| compound | space group | system | method | remark | result |
|---|---|---|---|---|---|
| CsK2Sc(PO4)2 | P-3m1, No. 164 | n-type carriers | r2SCAN+SOC | - | thermopower at 600 K for a doping level of 1e+18 cm⁻³ -673 μV/K; thermopower at 600 K for a doping level of 1e+19 cm⁻³ -475 μV/K; thermopower at 600 K for a doping level of 1e+20 cm⁻³ -284 μV/K; thermopower at 600 K for a doping level of 1e+21 cm⁻³ -139 μV/K |
| BaAuSeF | Cmme, No. 67 | holes | HSE06+SOC | - | thermopower at 600 K for a doping level of 1e+18 cm⁻³ 525 μV/K; thermopower at 600 K for a doping level of 1e+19 cm⁻³ 327 μV/K; thermopower at 600 K for a doping level of 1e+20 cm⁻³ 133 μV/K; thermopower at 600 K for a doping level of 1e+21 cm⁻³ 54 μV/K |
| Sr4HfO6 | R-3c, No. 167 | holes | HSE06+SOC | The holes are so heavy that they may hop rather than move in bands, which the calculation assumes | thermopower at 600 K for a doping level of 1e+18 cm⁻³ 821 μV/K; thermopower at 600 K for a doping level of 1e+19 cm⁻³ 622 μV/K; thermopower at 600 K for a doping level of 1e+20 cm⁻³ 425 μV/K; thermopower at 600 K for a doping level of 1e+21 cm⁻³ 233 μV/K |
| Ba5Sb3F | I4/mcm, No. 140 | holes | HSE06+SOC | - | thermopower at 600 K for a doping level of 1e+18 cm⁻³ 503 μV/K; thermopower at 600 K for a doping level of 1e+19 cm⁻³ 309 μV/K; thermopower at 600 K for a doping level of 1e+20 cm⁻³ 144 μV/K; thermopower at 600 K for a doping level of 1e+21 cm⁻³ 35 μV/K |
| CsV3O8 | P2_1/m, No. 11 | n-type carriers | HSE06+SOC | - | thermopower at 600 K for a doping level of 1e+18 cm⁻³ -697 μV/K; thermopower at 600 K for a doping level of 1e+19 cm⁻³ -499 μV/K; thermopower at 600 K for a doping level of 1e+20 cm⁻³ -301 μV/K; thermopower at 600 K for a doping level of 1e+21 cm⁻³ -108 μV/K |
| LiAuF4 | C2/c, No. 15 | holes | r2SCAN+SOC | The holes are so heavy that they may hop rather than move in bands, which the calculation assumes | thermopower at 600 K for a doping level of 1e+18 cm⁻³ 830 μV/K; thermopower at 600 K for a doping level of 1e+19 cm⁻³ 631 μV/K; thermopower at 600 K for a doping level of 1e+20 cm⁻³ 433 μV/K; thermopower at 600 K for a doping level of 1e+21 cm⁻³ 234 μV/K |
| Mg2CdZnSe4 | I-42m, No. 121 | holes | HSE06+SOC | - | thermopower at 600 K for a doping level of 1e+18 cm⁻³ 649 μV/K; thermopower at 600 K for a doping level of 1e+19 cm⁻³ 451 μV/K; thermopower at 600 K for a doping level of 1e+20 cm⁻³ 260 μV/K; thermopower at 600 K for a doping level of 1e+21 cm⁻³ 108 μV/K |
| BaLaCuSeS2 | Cmcm, No. 63 | holes | r2SCAN+SOC | - | thermopower at 600 K for a doping level of 1e+18 cm⁻³ 693 μV/K; thermopower at 600 K for a doping level of 1e+19 cm⁻³ 495 μV/K; thermopower at 600 K for a doping level of 1e+20 cm⁻³ 305 μV/K; thermopower at 600 K for a doping level of 1e+21 cm⁻³ 146 μV/K |
| Ca2MgSbN | P4/mmm, No. 123 | holes | HSE06+SOC | - | thermopower at 600 K for a doping level of 1e+18 cm⁻³ 34 μV/K; thermopower at 600 K for a doping level of 1e+19 cm⁻³ 113 μV/K; thermopower at 600 K for a doping level of 1e+20 cm⁻³ 87 μV/K |
| SrPd | Cmcm | holes | r2SCAN+SOC | The undoped crystal's own electrons and holes change the coefficient by 10 μV/K or more up to 10²¹ per cm³ at 300 K, up to 10²¹ at 600 K and up to 10²¹ at 900 K, and the second set's often at heavier doping and lower temperature too. Those values, of which some even have their sign reversed, hang on the overlap, and on giving electrons and holes the same relaxation time | thermopower at 600 K for a doping level of 1e+18 cm⁻³ -14 μV/K; thermopower at 600 K for a doping level of 1e+19 cm⁻³ -13 μV/K; thermopower at 600 K for a doping level of 1e+20 cm⁻³ -6 μV/K; thermopower at 600 K for a doping level of 1e+21 cm⁻³ 40 μV/K |
| Ca3Rh(CN)3 | P6_3/m, No. 176 | holes | r2SCAN+SOC | The undoped crystal's own electrons and holes change the coefficient by 10 μV/K or more up to 10¹⁸ per cm³ at 600 K and up to 10¹⁹ at 900 K, and the second set's often at heavier doping and lower temperature too. Those values, of which some even have their sign reversed, hang on the gap, and on giving electrons and holes the same relaxation time. r2SCAN usually makes a gap too narrow. HSE06 gives these bands a gap of 1.29 eV | thermopower at 600 K for a doping level of 1e+18 cm⁻³ 708 μV/K; thermopower at 600 K for a doping level of 1e+19 cm⁻³ 609 μV/K; thermopower at 600 K for a doping level of 1e+20 cm⁻³ 411 μV/K; thermopower at 600 K for a doping level of 1e+21 cm⁻³ 210 μV/K |
| YSc3(BO3)4 | P-1, No. 2 | n-type carriers | r2SCAN+SOC | - | thermopower at 600 K for a doping level of 1e+18 cm⁻³ -721 μV/K; thermopower at 600 K for a doping level of 1e+19 cm⁻³ -523 μV/K; thermopower at 600 K for a doping level of 1e+20 cm⁻³ -329 μV/K; thermopower at 600 K for a doping level of 1e+21 cm⁻³ -154 μV/K |